First-principles data

NaSrLaF6 (P3), neutral fluorine vacancy (next to 8 F, 2 La, 1 Na and 1 Sr), 27-atom cell | HSE06 hybrid DFT | calculated largest gap near E_F 6.591 eV | calculated highest occupied to lowest unoccupied eigenvalue gap 1.607 eV | total spin moment m_s of the cell 1 Bohr magnetons | largest local magnetic moment (spin contribution) 0.062 Bohr magnetons